tetragonal ordered SrZr0.5Hf0.5O3 (I4/m) | DFT (PBEsol) | unit cell volume: 271.8 Å³ | number of atoms in the cell: 20